Calculated properties

Within r2SCAN, Mg2CdZnTe4 (Cm) (+1.5% uniaxial strain along [010]) is found to have a longest distance from Te to its first shell of neighbours of 2.840 Å and a mean transverse strain of -0.483 %.